Compound; Symmetry; System; Functional; Remark; Result
ThGeTe; I4/mmm; electrons; r2SCAN with spin–orbit coupling; The undoped crystal's own electrons and holes change the coefficient by 10 μV/K or more up to 10²¹ per cm³ at 300 K, up to 10²¹ at 600 K and up to 10²¹ at 900 K, and the second set's often at heavier doping and lower temperature too. Those values hang on the overlap, and on giving electrons and holes the same relaxation time. r2SCAN can close a real gap. HSE06 gives these bands no gap; highest power factor over relaxation time (300 K) 44 ×10¹⁰ W/(m K² s)
Li₂Tl₂PaSe₄; C2/m, no. 12; -; r2SCAN+rVV10 shifted to the HSE06 gap; -; "calculated onset above band gap 0.05 eV; onset of direct absorption at 10 per μm 3.88 eV; direct absorption at 589 nm 0.79 per μm; efficiency of an ideal solar cell 0.5 μm thick by direct absorption 17.0 %"
chalcopyrite copper gallium ditelluride; -; hole-type charge carriers; HSE06 with spin–orbit coupling; -; highest power factor over relaxation time (with a coefficient of at least 100 microvolt per K, 900 K) 32 ×10¹⁰ W/(m K² s)
YCu₂ScTe₄; P2/m, no. 10; -; r2SCAN with spin–orbit coupling; The undoped crystal's own electrons and holes change the coefficient by 10 μV/K or more up to 10¹⁸ per cm³ at 300 K, up to 10¹⁹ at 600 K and up to 10²⁰ at 900 K, and the second set's often at heavier doping and lower temperature too. Those values hang on the gap, and on giving electrons and holes the same relaxation time. r2SCAN usually makes a gap too narrow. HSE06 gives these bands a gap of 0.49 eV; "undoped Seebeck coefficient (300 K) 36 μV/K; undoped Seebeck coefficient (600 K) 42 μV/K; undoped Seebeck coefficient (900 K) 48 μV/K"
CsKSe; P4/nmm; -; SCAN; -; electron effective mass 0.29 electron masses
AgAlSe₂ (silver aluminium diselenide); P4̄m2, no. 115; -0.75% biaxial strain in the (001) plane; r2SCAN meta-GGA; -; strain normal to the (001) plane 0.888 %
V₂Ni₅Pt₅; C2/m, no. 12; -; r2SCAN meta-GGA; metallic, and in good metals electrons carry most of the heat; "bulk over shear modulus 2.28; longitudinal sound speed 4.91 km/s; transverse sound speed 2.58 km/s; mean sound speed 2.89 km/s; Debye temperature 366 K; minimum lattice thermal conductivity 1.0 W/(m K)"
LiCrSnF6; P312; -; r2SCAN+U; -; "electrons per atom (filled shells, Cr 3d) 3.9; band centre from the valence band top (filled shells, Cr 3d) -2.70 eV; electrons per atom (filled shells, Sn 5s) 1.9; band centre from the valence band top (filled shells, Sn 5s) -3.35 eV; electrons per atom (filled shells, Sn 5p) 0.6; band centre from the valence band top (filled shells, Sn 5p) -5.17 eV"
HfNbPd; P4/nmm, no. 129; -; r2SCAN meta-GGA; -; "interband ε2 (0.5 eV) 76; interband ε2 (0.75 eV) 51; interband ε2 (1 eV) 38; interband ε2 (1.25 eV) 31; interband ε2 (1.5 eV) 25; interband ε2 (2 eV) 20"
WPd₉Au₂; I4/mmm, no. 139; -; TM; -; calculated band gap 0.00 eV
Pt₃SnO₈; P2/m, no. 10; -; HSE06 hybrid DFT; -; magnetic moment 0.00 μB per atom
ZrTi₂O₆; P1, no. 1; -; r2SCAN meta-GGA; -; "hydrostatic piezoelectric coefficient 4.0 pC/N; largest piezoelectric shear coefficient 6.0 pC/N; largest coupling of a shear thickness vibration 0.5 %"
CaLaZnGe; F4̄3m, no. 216; -; r2SCAN meta-GGA; -; "mean Bader basin volume (Ca) 14.7 Å³; mean Bader basin volume (La) 24.6 Å³; mean Bader basin volume (Zn) 27.0 Å³; mean Bader basin volume (Ge) 34.2 Å³"
CsLiSnS₂; C2/m, no. 12; -; r2SCAN+rVV10 shifted to the HSE06 gap; -; "calculated onset above band gap 0.66 eV; onset of direct absorption at 10 per μm 3.23 eV; direct absorption at 589 nm 0.00 per μm; efficiency of an ideal solar cell 0.5 μm thick by direct absorption 8.9 %"
cubic pyrochlore lead pyrotantalate(311) slab; -; -; r2SCAN+rVV10; -; surface energy 0.91 J/m²
Li₃UN₃; I4mm, no. 107; -; HSE06 hybrid DFT; -; formation energy -1.01 eV per atom
V₂(PO₄)(P₂O₇); P1̄, no. 2; -; r2SCAN+U shifted to the HSE06 gap; -; "refractive index at long wavelengths 2.03; electronic permittivity 4.11; refractive index at 589 nm 1.24; birefringence at long wavelengths 0.392; birefringence at 589 nm 0.840; onset of direct absorption at 1 per μm 1.42 eV"
K3PaSn2O6; P-3m1; -; r2SCAN meta-GGA; -; "field gradient Vzz (Pa) -7.12 ×10²¹ V/m²; field gradient's asymmetry (Pa) 0.00; field gradient Vzz (Sn) -26.9 ×10²¹ V/m²; field gradient's asymmetry (Sn) 0.00; field gradient Vzz (O) 4.83 ×10²¹ V/m²; field gradient's asymmetry (O) 0.15"
BaIrAl2; R-3m; -; r2SCAN meta-GGA; -; "states at the Fermi level per eV per atom of its element (Ba 5d) 0.98; states at the Fermi level per eV per atom of its element (Ir 5d) 0.37; states at the Fermi level per eV per atom of its element (Al 3p) 0.45"
Rb2Sc2In2O7; P-31m; -; r2SCAN meta-GGA; -; bulk modulus 103 GPa
Cu4O(AsO4)2; P-1; -; r2SCAN+U; -; Curie Weiss temperature -45 K
La₁₂CuIn₃; P4/mmm, no. 123; -; r2SCAN meta-GGA; -; "electrons per atom (filled shells, La 5d) 2.3; band centre from the Fermi level (filled shells, La 5d) -1.02 eV; electrons per atom (filled shells, La 4f) 0.1; band centre from the Fermi level (filled shells, La 4f) -0.75 eV; electrons per atom (filled shells, Cu 3d) 9.7; band centre from the Fermi level (filled shells, Cu 3d) -2.43 eV"
Ba2TiO4; P21/c; interstitial Ba; HSE06 hybrid DFT; further charges may be stable; "transition level above valence band (+2/+1) 4.69 eV; transition level below conduction band (+2/+1) 1.07 eV; transition level above valence band (+1/0) 5.02 eV; transition level below conduction band (+1/0) 0.75 eV"
CuHg₂InTe₄; I4̄2m, no. 121; temperature: 300; r2SCAN meta-GGA; without scattering by electrons; "lattice thermal conductivity in its best direction at 300 K by the Boltzmann equation in r2SCAN 1.63 W/(m K); mean lattice thermal conductivity with one isotope of each element at 300 K by the Boltzmann equation in r2SCAN 1.45 W/(m K); lattice thermal conductivity along a at 300 K by the Boltzmann equation in r2SCAN 1.63 W/(m K); lattice thermal conductivity along b at 300 K by the Boltzmann equation in r2SCAN 1.63 W/(m K); lattice thermal conductivity along c at 300 K by the Boltzmann equation in r2SCAN 1.09 W/(m K)"